With r²SCAN+rVV10, we obtain for orthorhombic LaRh(010) grown on orthorhombic Pd3B(001) a work of separation of 2.43 J/m², a shortest distance across of 2.23 Å and a contact potential of -2.26 eV.